Within PBE+D3(BJ), SnPbCl<sub>6</sub> (space group R3) is found to have a volume of the unit cell (hexagonal axes) of 705.6 Å³ and a number of formula units Z of 3. BaYGaTaN3 (space group P21/m) was studied in DFT-r2SCAN, where its unit cell volume (28 atoms) equals 496.4 Å³ and its volume per atom equals 17.73 Å³. Au (space group Im-3m) was studied in DFT-PBEsol, where its volume of the unit cell (2 atoms) equals 33.99 Å³ and its volume per atom equals 17.00 Å³. LaSi<sub>3</sub>N<sub>5</sub> (space group P2<sub>1</sub>2<sub>1</sub>2<sub>1</sub>) was studied in r²SCAN+rVV10, where its volume of the conventional unit cell (36 atoms) equals 424.4 Å³ and its volume per atom equals 11.79 Å³. Within DFT-PBEsol, In<sub>3</sub>Zr<sub>2</sub>Hf<sub>3</sub> (space group Immm) is found to have a volume of the conventional unit cell (16 atoms) of 340.1 Å³. TiSnBr<sub>6</sub> (space group Fm-3m) was studied in optB86b-vdW, where its unit cell volume (32 atoms) equals 1270 Å³ and its volume per atom equals 39.70 Å³. InGdBa<sub>2</sub>Te<sub>5</sub> (space group Cmc2<sub>1</sub>) was studied in HSEsol, where its unit cell volume equals 1279 Å³ and its number of formula units Z equals 4. Within DFT-PBEsol, infinite-layer CuBaO<sub>2</sub> is found to have a unit cell volume (4 atoms) of 58.96 Å³. Zr<sub>2</sub>NaH<sub>3</sub>O<sub>3</sub> (space group R3m) was studied in r²SCAN+rVV10, where its unit cell volume (hexagonal axes, Z = 3) equals 303.2 Å³. Within DFT-PBE, Ge<sub>11</sub>Si (space group P3m1) is found to have a cell volume of 282.3 Å³, a number of atoms in the cell of 12 and a volume per atom of 23.52 Å³. Within DFT-r2SCAN, Ta<sub>8</sub>SiGe<sub>3</sub> (space group P422) is found to have a unit cell volume of 198.6 Å³ and a number of atoms in the cell of 12. Within DFT-HSE06, Ca2MgPd2 (space group Immm) is found to have a volume of the conventional unit cell of 230.5 Å³ and a number of atoms in the cell of 10. AlInPt<sub>2</sub>Zn<sub>4</sub> (space group P-6m2) was studied in DFT-HSE06, where its volume of the conventional unit cell equals 133.8 Å³ and its number of formula units Z equals 1. Within DFT-r2SCAN, LaO<sub>2</sub> (space group C2/m) is found to have a volume of the unit cell of 186.1 Å³, a number of atoms in the cell of 12 and a volume per atom of 15.51 Å³. Within PET-OMAD-S (machine-learned potential), SnIn<sub>2</sub>S<sub>5</sub> (space group P1) is found to have a cell volume of 230.9 Å³ and a number of atoms in the cell of 8. rammelsbergite (NiAs<sub>2</sub>) (space group Pnnm) was studied in DFT-PBE, where its unit cell volume (Z = 2) equals 100.1 Å³. Within PET-MAD-S 1.6 (machine-learned potential), ZrSi<sub>4</sub>C<sub>5</sub> (space group I-4) is found to have a conventional cell volume of 227.5 Å³, a number of atoms in the cell of 20 and a volume per atom of 11.37 Å³. In<sub>2</sub>MgSr<sub>2</sub> (space group C2/m) was studied in DFT-r2SCAN, where its conventional cell volume equals 660.4 Å³, its number of formula units Z equals 4 and its volume per atom equals 33.02 Å³. Ga<sub>4</sub>Ni<sub>8</sub>V<sub>3</sub>Zr (space group Pm-3m) was studied in DFT-r2SCAN, where its unit-cell volume equals 198.0 Å³ and its number of formula units Z equals 1. Within DFT-PBE, Cr3Si-type SnMo<sub>3</sub> is found to have a volume of the unit cell (8 atoms) of 134.0 Å³. HZnOF (space group Pmn2<sub>1</sub>) was studied in DFT-r2SCAN, where its unit cell volume equals 72.02 Å³ and its number of atoms in the cell equals 8. In2Al2AsSb3 (space group Pmm2) was studied in DFT-HSE06, where its volume of the conventional unit cell equals 242.6 Å³, its number of formula units Z equals 1 and its volume per atom equals 30.32 Å³. Within DFT-HSE06, ZnSm<sub>2</sub>BaO<sub>5</sub> (space group Pnma) is found to have a unit-cell volume (36 atoms) of 524.9 Å³. Within vdW-DF2, Ag8Al (space group I4/mmm) is found to have a cell volume V of 353.2 Å³ and a number of atoms in the cell of 18.